Calculated properties

When Sc12Fe6Zn (No. 204) is calculated with DFT (r2SCAN), the saturation magnetic polarisation J_s is 0.27 T and the spin polarization at E_F is -18 %.

We ran r2SCAN+rVV10 on C18H18Cl2N2 (P21/c) and found that its E_hull is 238 meV atom⁻¹, its E_coh per atom is 4.88 eV atom⁻¹ and its ρ is 1.41 g cm⁻³.

We ran r2SCAN with HSE06 band edges on a tin vacancy defect (v_Sn) in Ag3Sn2Si3P6 (No. 217) (remark: further charges may be stable) and found that its (0/-) acceptor level above the valence band is 0.02 eV, its (0/-) acceptor level below the conduction band is 0.49 eV, its (-/2-) double acceptor level above the valence band is 0.10 eV and its (-/2-) double acceptor level below the conduction band is 0.42 eV.

We ran r2SCAN+rVV10 shifted to the HSE06 gap on RbGdZnSe3 (No. 63) and found that its direct absorption edge (α = 1 μm⁻¹) is 3.21 eV, its computed optical absorption onset relative to E_g is 0.18 eV, its direct absorption edge (α = 10 μm⁻¹) is 3.48 eV, its 589 nm absorption coefficient due to k-conserving transitions is 0.00 per μm and its ideal solar cell efficiency for a 0.5 μm thick absorber with direct absorption only is 2.7 %.

We ran DFT (PBEsol) on Sr2MnO3 (C2/c) (-1% biaxial strain in the (001) plane) (remark: not the ground state) and found that its largest single-site spin moment (m_max) is 4.089 μB, its total energy per atom referenced to zero strain is 1.558 meV atom⁻¹ and its average in-plane normal stress (+ tensile, − compressive) is -1.491 GPa.

When Zr2IrGa3 (No. 194) is calculated with DFT (r2SCAN), the nearest-neighbour Ga–Ga distance is 2.58 Å, the closest Ir–Ga contact distance is 2.60 Å and the closest Zr–Ga contact distance is 3.01 Å.

When Na4Np3TiS8 (No. 166) is calculated with DFT (r2SCAN), the magnetization M is 0.81 Bohr magnetons per atom.

When KRhO2 (P63/mmc) is calculated with DFT (r2SCAN), the closest Rh–O contact distance is 2.08 Å and the closest K–O contact distance is 2.63 Å.

When Cs2TlPu3O12 (No. 12) is calculated with DFT (r2SCAN), the atomic volume is 17.9 Å^3/atom.

When AgCd2GaS4 (No. 121) is calculated with hybrid DFT (HSE06), the electronic dielectric constant is 5.39, the index of refraction (n) is 2.32, the linear birefringence is 0.031, the normal-incidence reflectance below the band gap is 0.158 and the electronic part of the polarisability (α_el) is 26.6 Å³ per formula unit.

We ran DFT (PBEsol) on Ga5AlPBi5 (No. 156) (remark: without LO-TO splitting) and found that its highest-frequency Γ mode without LO–TO splitting is 317 cm-1.

We ran DFT (r2SCAN) on GeAs2O7 (No. 2) and found that its ratio of bulk to shear moduli (K/G) is 1.82, its longitudinal wave velocity is 5.44 km s⁻¹, its transverse acoustic velocity is 3.06 km s⁻¹, its average speed of sound is 3.41 km s⁻¹, its characteristic Debye temperature Θ is 432 K and its minimum lattice thermal conductivity is 1.2 W m-1 K-1.